Computed values

Nb2 Ni1 S4 Se2 (C2/m, No. 12) by rVV10 => cell volume (18 atoms) 366.4 Å³, volume per atom 20.36 Å³
F15 Hf3 Nd1 (R3m, No. 160) by r2SCAN => cell volume (hexagonal axes, 57 atoms) 794.0 Å³
Cu3Pb (P4/nmm) by r2SCAN => cell volume 133.3 Å³, number of formula units Z 2, volume per atom 16.66 Å³
Ag1 Cu1 In5 (I4mm, No. 107) by HSE06 => cell volume (14 atoms) 311.7 Å³, volume per atom 22.26 Å³
O2 Si1 (I4/mmm, No. 139) by PBEsol => cell volume 421.1 Å³, number of atoms in the cell 24
body-centered cubic Nb by LAK => cell volume 38.68 Å³, number of atoms in the cell 2
tetragonal CaWO4 by r2SCAN => cell volume (Z = 4) 311.7 Å³
K2NiF4-type Rb2ZnF4 (I4/mmm) by HSE06 => cell volume 239.5 Å³, number of atoms in the cell 14
Zr2TiPd4As4 (Pm) by r2SCAN => cell volume 194.0 Å³, number of atoms in the cell 11
AgGeF6 (P-1) by r2SCAN => cell volume (8 atoms) 103.6 Å³, volume per atom 12.95 Å³
Al1 Co2 Dy6 (Immm, No. 71) by r2SCAN => cell volume 870.1 Å³, number of atoms in the cell 36, volume per atom 24.17 Å³
As4 B2 In3 P1 (Imm2, No. 44) by PBEsol => cell volume 420.4 Å³, number of formula units Z 2, volume per atom 21.02 Å³
In1 Mg1 O6 Si1 Y1 (R3, No. 146) by PBE0 => cell volume (hexagonal axes, Z = 3) 307.7 Å³
WCo3 (I4/mmm) by r2SCAN => cell volume 183.5 Å³, number of formula units Z 4, volume per atom 11.47 Å³
B1 Co2 La1 Si1 (I4mm, No. 107) by SOGGA => cell volume (Z = 2) 141.6 Å³
Nb3 Ta1 Ti1 (Fmm2, No. 42) by MACE-MPA-0 (machine-learned potential) => cell volume (Z = 4) 360.8 Å³